Calculated properties

crystal & symmetry & system & functional & remark & result & experiment \\
\hline
GaCoLa₂O₆ & #148 & - & r2SCAN+U & - & hole mass (in the ab plane) 4.9 m_e; hole mass (along c) 2.9 m_e & - \\
Cs₂PbC₂O₆ & #166 & - & DFT-r2SCAN & - & electrons per atom (filled shells, C 2p) 1.4; band centre from the valence band top (filled shells, C 2p) -5.74 eV; electrons per atom (filled shells, O 2p) 4.8; band centre from the valence band top (filled shells, O 2p) -2.91 eV & - \\
HfNa₂Si₂O₇ & #2 & Na-site vacancy (V_Na), site 2i at 0.24 0.39 0.11 & r2SCAN with HSE06 band edges & further charges may be stable & unpaired electrons (charge 0) 1; unpaired electrons (charge -1) 0.00 & - \\
CuY₂Si₃ & #44 & - & DFT-r2SCAN & - & volume 19 Å³ per atom & - \\
Au₂BaSe₂ & #141 & - & r2SCAN + SOC & - & undoped conductivity over relaxation time (a, 900 K) 0.00052 ×10¹⁸ per Ω m s; undoped conductivity over relaxation time (c, 900 K) 0.00063 ×10¹⁸ per Ω m s & - \\
ZnPd₃Sb & #11 & - & DFT-r2SCAN & - & states at the Fermi level per eV per atom of its element (Pd 4d) 0.26; states at the Fermi level per eV per atom of its element (Zn 3d) 0.007; states at the Fermi level per eV per atom of its element (Sb 5s) 0.11; states at the Fermi level per eV per atom of its element (Sb 5p) 0.49 & - \\
BaFePO₅H & #19 & - & DFT-HSE06 & - & computed band gap 4.2 eV & - \\
In₃Ir₂Ca₃ & #62 & - & DFT-r2SCAN & - & states at the Fermi level per eV per atom of its element (Ca 3d) 0.28; states at the Fermi level per eV per atom of its element (Ir 5d) 0.49; states at the Fermi level per eV per atom of its element (In 5s) 0.039; states at the Fermi level per eV per atom of its element (In 5p) 0.55 & - \\
Cu₂MgCaSi₂ & #164 & - & DFT-r2SCAN & - & states at the Fermi level 0.32 per eV per atom & - \\
Mo₂BaF₈ & #71 & (0 1 0)-oriented surface, 8.3 Å film & r2SCAN+D3(BJ) & not the ground state & surface energy 0.2 J/m² & - \\
tungsten digermanide & #62 & Ga at infinite dilution & DFT-r2SCAN & it replaces Ge; with a chemical potential of 0.0 eV for the replaced atom & heat of solution from its element -0.06 eV & - \\
Ga₇NiLa₂ & #99 & - & DFT-r2SCAN & - & elastic constant (C11) 136 GPa; elastic constant (C12) 50.2 GPa; elastic constant (C13) 59.4 GPa; elastic constant (C33) 137 GPa; elastic constant (C44) 46.8 GPa; elastic constant (C66) 48.2 GPa & - \\
SnY₅Se₄ & #87 & - & r2SCAN+rVV10 & - & interband ε2 (3 eV) 6.9; interband ε2 (5 eV) 6.7 & - \\
TiLaSb₂ & #129 & - & r2SCAN+rVV10 & - & field gradient Vzz (La) -5.34 ×10²¹ V/m²; field gradient's asymmetry (La) 0.00; quadrupole coupling size (La) 26.6 MHz; highest NQR line (La) 5.70 MHz; field gradient Vzz (Ti) 0.07 ×10²¹ V/m²; field gradient's asymmetry (Ti) 0.00 & - \\
infinite-layer CuCaO₂ & - & Sn replacing Cu (Sn_Cu), 12.5% Sn & HISS & - & density of states within about 0.4 eV of the Fermi level 0.060 states/eV per atom & - \\
C₁₂H₃₄N₂Nd₂O₂₆P₄ & #2 & - & r2SCAN+rVV10 & - & energy of formation -1.2 eV per atom & - \\
C11b molybdenum disilicide & - & at 300 K & DFT-r2SCAN & metallic, and in good metals electrons carry most of the heat; the lattice part leaves out scattering by electrons, so may be too high & electronic thermal conductivity by Wiedemann Franz at 300 K 50 W/(m K); lattice thermal conductivity (a) 36 W/(m K); lattice thermal conductivity (b) 36 W/(m K); lattice thermal conductivity (c) 46 W/(m K) & thermal conductivity = 58.9 W/(m K) (C11b), thermal conductivity = 50 W/(m K) (tetragonal) \\
Al₃Rh₅ & #65 & +1% biaxial strain in the (001) plane & DFT-PBEsol & - & density of states within about 0.2 eV of the Fermi level 0.643 states/eV per atom; energy relative to the unstrained cell 2.811 meV/atom; mean in-plane stress, positive in tension 3.359 GPa & - \\
AlScSr₂O₅ & #46 & - & DFT-r2SCAN & - & static permittivity 16 & - \\
Zn₆Hg₂S₇Se & #156 & - & Stillinger-Weber (force field) & - & shear modulus (Hill average) 27.02 GPa; Young's modulus (Hill average) 73.17 GPa; elastic constant C11 124.1 GPa; elastic constant C12 64.13 GPa; elastic constant C13 62.36 GPa; elastic constant C33 126.4 GPa & - \\
bismuth niobate & #9 & - & r2SCANh & - & computed band gap 3.8 eV & BiNbO4 (phase not stated): band gap = 3.5 eV \\
Ru₃ThB₂ & #191 & (303̄1)-oriented surface & DFT-r2SCAN & - & surface energy 2.2 J/m² & - \\
Au₃Na₂CsBr₆ & #12 & - & r2SCAN+SOC & - & energy of formation -1.0 eV per atom & - \\
Ho₃Se₄O₁₂F & #186 & - & DFT-r2SCAN & has imaginary modes; without LO-TO splitting & top optical phonon 888 cm⁻¹ & - \\